Calculated properties

formula, space group, system, theory, remark, result
InNbO2F, P4/mmm, -, "r2SCAN, from the Fermi surface", -, mean plasma frequency 3.45 eV
Ni(001)/CoSi(001) (FeSi type), -, -, r2SCAN+rVV10, this method failed its lab check, work of separation 4.07 J/m²; work of adhesion (at most twice the metal's surface energy) 4.07 J/m²; contact angle 67 degrees
Y₃GaO₆(110)/cubic GeTe(110) junction, -, -, r2SCAN+rVV10 with HSE06 band edges, -, valence offset (film less substrate) -3.51 eV; conduction offset (film less substrate) 1.64 eV
(111)-oriented L21 AlNi₂V surface, -, "top layer V, then Ni", r²SCAN, -, work function 3.56 eV
(112̄0)-oriented Ag₅Cu₂ surface, "R3̄m, No. 166", 7.0 Å slab, BEEF-vdW, doubtful: it includes the strain energy of another functional's geometry, surface energy 0.88 J/m²
beta-lithium arsenate, -, T = 300 K, r²SCAN, -, frequency below which heat is carried (50%) 84 cm-1; frequency below which heat is carried (90%) 231 cm-1
LaIrGe, P213, "(001) surface, 9.7 Å film", r2SCAN+D3(BJ)-ATM, -, density of states within about 0.2 eV of the Fermi level 0.589 states/eV per atom
AuLiMgSn, "F4̄3m, No. 216", -, r2SCAN+rVV10, -, bulk modulus 74 GPa
V₃B₄(110)/CdTe(100) interface, -, -, r2SCAN+rVV10, this method failed a lab check: work of separation, work of separation 1.24 J/m²
AgBr₆Cs₂Pu, "P3̄m1, No. 164", -, r2SCAN+rVV10, -, energy of formation -1.73 eV per atom
BiO₅Rh₂, "Cmcm, No. 63", -, HSE, -, theoretical band gap with spin-orbit coupling 0.00 eV
KNbS₂, "P6₃/mmc, No. 194", T = 300 K, r²SCAN, -, frequency below which heat is carried (50%) 95 cm-1; frequency below which heat is carried (90%) 161 cm-1